Calculated properties

[vdW-DF3-opt2] Ga5PAs3Sb in R3m: cell volume (hexagonal axes) = 714.6 Å³, number of formula units Z = 3
[r2SCAN] Y5Cu2Sb in I4/mcm: cell volume (Z = 4) = 808.6 Å³
[GFN1-xTB (tight binding)] 2H-indium arsenide: cell volume = 112.4 Å³, number of formula units Z = 2
[PBEsol] Pt2Ge3 in Pnma: cell volume = 346.5 Å³, number of atoms in the cell = 20
[r2SCAN] W6Mo2Cr in Fmmm: cell volume (Z = 4) = 554.8 Å³
[r2SCAN] Mo2B9P13 in R3m: cell volume (hexagonal axes, Z = 3) = 920.9 Å³
[PBEsol] Hg2Zn3SeTe4 in Imm2: cell volume (20 atoms) = 587.3 Å³
[r2SCAN+U] BaVWO6 in C2/c: cell volume (Z = 4) = 529.9 Å³